First-principles data

| Formula | Symmetry | Functional | Result |
|---|---|---|---|
| Ta3Ag | Pm-3n | r2SCAN+rVV10 | volume of the unit cell (Z = 2) 140.3 Å³ |
| hexagonal Fr1 In1 Te2 | P63/mmc | r2SCAN+SOC | unit cell volume 310.7 Å³; number of atoms in the cell 8; volume per atom 38.84 Å³ |